First-principles data

## YSc3Ge8 in C222
HISS results
remark: doubtful: it includes the strain energy of another functional's geometry
energy of mixing from YGe2 and ScGe2 in the I41/amd structure: 14.98 meV/atom